Simulation summary

CaCo₂O₄ (space group I4₁/a) by r2SCAN+U (remark: without LO-TO splitting) => highest phonon wavenumber at q = 0 (without LO–TO splitting) 671 cm⁻¹
CsRb₃Gd₄O₈ (space group R-3m) by HSE06 (remark: without LO-TO splitting) => highest phonon wavenumber at q = 0 (without LO–TO splitting) 499 cm⁻¹
SrYAl₄ (space group F-43m), biaxially strained by -1% in the (110) plane by HSE06 (remark: without LO-TO splitting) => highest phonon wavenumber at q = 0 (without LO–TO splitting) 355 cm⁻¹
SrCaNb2O6 (space group P4/mmm) by MACE-MPA-0 (machine-learned potential) (remark: without LO-TO splitting) => highest phonon wavenumber at q = 0 (without LO–TO splitting) 619 cm⁻¹
ScZrN₂ (space group P4/mmm), ε_[110] = -0.5%, uniaxial by HSE06 (remark: without LO-TO splitting) => highest phonon wavenumber at q = 0 (without LO–TO splitting) 534 cm⁻¹
HgZnS₂ (space group Pna2₁), biaxially strained by +2% in the (001) plane by Stillinger-Weber (force field) (remark: without LO-TO splitting) => highest phonon wavenumber at q = 0 (without LO–TO splitting) 436 cm⁻¹
wurtz-stannite Cu₂CdSnS₄ by r2SCAN (remark: without LO-TO splitting) => highest phonon wavenumber at q = 0 (without LO–TO splitting) 355 cm⁻¹
Ag₂TeO₅ (space group Cc) by r2SCAN (remark: without LO-TO splitting) => highest phonon wavenumber at q = 0 (without LO–TO splitting) 757 cm⁻¹
Fe2Ni12GaGe (space group I4/mmm) by PET-OMat-S (machine-learned potential) (remark: without LO-TO splitting) => highest phonon wavenumber at q = 0 (without LO–TO splitting) 288 cm⁻¹
A15 Ta₃Pt by LDA (remark: without LO-TO splitting) => highest phonon wavenumber at q = 0 (without LO–TO splitting) 235 cm⁻¹
PtSn₂S₅Se (space group P3m1) by rVV10 (remark: without LO-TO splitting) => highest phonon wavenumber at q = 0 (without LO–TO splitting) 328 cm⁻¹
SrMgLiSi₂ (space group P4₂/mmc) by PBEsol (remark: without LO-TO splitting) => highest phonon wavenumber at q = 0 (without LO–TO splitting) 412 cm⁻¹